Computed values

Compound  Symmetry  Functional  Remark  Result
Ag4Ni3Co  R3m  r²SCAN  another spin order may be lower  net magnetic moment 3.80 μB per formula unit
Mn2PdGaN  P4/mmm  HSE  not the ground state  total spin moment 7.41 μB per formula unit
Hg3OI  P-1  r2SCAN+rVV10  -  magnetic moment 0.00 μB/formula unit
TaGdS4  C2/c  HSE  another spin order may be lower  magnetic moment 7.00 μB/formula unit
InCoPtSc  F-43m  HSE  other calculations of this phase find no net moment  total magnetic moment 1.31 μB per formula unit
AlGaAg2O4  Pc  HSE  -  net moment 0.00 μB/formula unit
ReInSrO6  P-31c  r²SCAN  -  magnetic moment 0.00 μB/formula unit
Ru2SrCaO6  Imm2  PW91  another spin order may be lower  magnetic moment 3.79 μB per formula unit
Mg2HgGa  Fm-3m  GGA-PBEsol  -  magnetic moment 0.00 μB/formula unit
Ti2CaBaO6  I4mm  r²SCAN  -  total magnetic moment 0.00 μB per formula unit
BiNiY4  P2_1/m  r²SCAN  -  total magnetic moment 0.71 μB/formula unit
ZnSc2B6  P6/mmm  GGA-PBEsol  -  magnetic moment 0.00 μB per formula unit
SnGe3O8  P3_221  r²SCAN  -  magnetic moment 0.00 μB per formula unit
Pd2Ga  Pnma  r²SCAN  -  net magnetic moment 0.00 μB/formula unit
RbAlCl4  Pnma  r2SCAN+rVV10  -  net magnetisation 0.00 μB per formula unit
Ni2UGe2  I4/mmm  r2SCAN+SOC  -  magnetic moment 0.30 μB/formula unit